Calculations on TiTaN3 in R3c with r²SCAN yield a net magnetic moment of 0.00 μB per atom.

With HSE06, we obtain for EuSi(PO4)2 in P-3 a calculated band gap of 4.37 eV.

Calculations on Li2TlSb in Fm-3m with r²SCAN yield a calculated band gap of 0.53 eV.

With the Bethe-Salpeter equation (on r2SCAN's bands), we obtain for Nb2SbO7F in Cmmm a total oscillator strength of the first bright exciton of 2.10 per nm³, a best-polarised oscillator strength of the first bright exciton of 6.3 per nm³, a binding energy of the lowest singlet exciton by the Bethe-Salpeter equation of 0.266 eV and a height of the first bright exciton above the lowest singlet of 0.000 meV.

With GGA-PBEsol, we obtain for Ti2TaRu3 in P4/mmm a lowest optical phonon at the zone centre (negative if imaginary) of 94.68 cm⁻¹, a resistivity from phonons at 300 K (in the basal plane) of 26.31 μΩ cm, a resistivity from phonons at 300 K (along c) of 33.78 μΩ cm, an electron-phonon coupling constant λ of 0.537 and an electrons' mean free path at 300 K of 8.979 nm.

As measured, KAgF4 (I4/mcm) has a density of 3.81 g/cm³ (KBrF4 type, powder, X-ray density). Calculations on KAgF4 in I4/mcm with r2SCAN+rVV10 yield a density of 3.88 g/cm³, an energy above competing phases of -78 meV/atom and a cohesive energy of 3.22 eV/atom.

With BEEF-vdW, we obtain for NaLiLu2O4 in R3m (compare: mixture) a formation energy in BEEF-vdW of -2.866 eV per atom, a spread of the formation energy over BEEF-vdW's ensemble of 0.280 eV per atom, a spread of the energy above the mixture of its competing phases of 10 meV per atom and a share of the ensemble in which it lies below the mixture of its competing phases of 0.0 %.

Calculations on delafossite CuAlO2 in R-3m (P = 6 GPa) with LDA yield a calculated band gap of 2.24 eV.

Calculations on SnICl in Pca2_1 with rev-vdW-DF2 yield a density of 4.85 g/cm³ and an energy above competing phases of 23 meV/atom.

With r²SCAN, we obtain for TiNi6Al in P4/mmm (remark: the magnetic order is undecided) a largest atomic moment of 0.14 μB, a magnetisation of 0.08 T, a size of the spin polarisation at Fermi level of 70 % and a lead of parallel spins over the best other order of 2 meV per magnetic atom.

With HSE06, we obtain for ScAl3O6 in Cm a calculated least direct gap of 6.37 eV.

With HSE (33% exact exchange) defect energies in mass action, we obtain for GaAs:Zn ([Zn] = 10^19.9 cm⁻³, growth temperature 1000 °C, anion share 0.65) a log10 of the holes per cm³ of 19.90, a log10 of the solubility per cm³ of 20.32 and a supersaturation of -0.236 eV.

Calculations on NaCdP in P4/nmm with HSE06 yield a calculated band gap of 0.92 eV.

With PET-OMAD, we obtain for Na2AgP in Cmcm a rise of pressure for each kelvin at fixed volume and 300 K by a learned potential of 2.19 MPa/K.

Calculations on YScCCl2 in P3m1 with HSE06+D3 yield a calculated least direct gap of 1.83 eV and a density of 3.75 g/cm³.

Experimentally, BiAlO3 (R3c) has a density of 8.201 g/cm³ (perovskite, from unit-cell volume). Calculations on rhombohedral BiAlO3 with HSE06 yield a calculated least direct gap of 4.22 eV, a density of 8.49 g/cm³ and an energy above competing phases of 70 meV/atom.

With HSE06, we obtain for Fe2VO5 in C2/c a calculated band gap of 1.34 eV.

Calculations on PbNb2O6 in P-3 with G0W0@r2SCAN (with r2SCAN's spin-orbit coupling added) yield a calculated least direct gap by G0W0 with spin-orbit coupling of 4.17 eV and a calculated excess of the least direct gap over the band gap by G0W0 with spin-orbit coupling of 0.21 eV.

With r2SCAN+rVV10, we obtain for La3Ge4Br in P-4m2 a highest plasma frequency of any direction of 1.97 eV and a ratio of the middle to the lowest plasma frequency of 4.2.

With r²SCAN, we obtain for RhCuAl2 in P3m1 a mean Fermi velocity of 5.916 10⁵ m/s, a shear modulus (Hill average) of 55.18 GPa, a Young's modulus (Hill average) of 146.2 GPa, an elastic constant C11 of 212.1 GPa, an elastic constant C12 of 95.02 GPa and an elastic constant C13 of 92.70 GPa.

Calculations on LiSn2Se3 in Immm with r²SCAN yield a logarithmic mean energy of the phonons that couple in r2SCAN of 9.7 meV, a London penetration depth without defects in r2SCAN of 81 nm, a coherence length without defects in r2SCAN of 26 nm, a spread of the superconducting gap over the Fermi surface in r2SCAN of 28 % and a product of λ and the phonons' mean square energy in r2SCAN of 166 meV².

In experiments on ZnSe (F-43m), the static permittivity is 9.2 (300 K). Calculations on ZnSe with GGA-PBEsol (remark: doubtful) yield a static dielectric constant of 10.3.

With GGA-PBEsol, we obtain for TiSiO4 in I-4m2 a volume of 10.1 Å³ per atom.

In experiments on Y (P63/mmc), the resistivity is 72 μΩ cm (hexagonal, in the basal plane), the resistivity is 35 μΩ cm (α, hcp, along c, 298 K) and the electron–phonon coupling constant is 0.3 (α). With r²SCAN, we obtain for hexagonal close-packed Y a lowest optical phonon at the zone centre (negative if imaginary) of 87.33 cm⁻¹, a resistivity from phonons at 300 K (in the basal plane) of 89.55 μΩ cm, a resistivity from phonons at 300 K (along c) of 36.39 μΩ cm, an electron-phonon coupling constant λ of 0.710 and an electrons' mean free path at 300 K of 1.990 nm.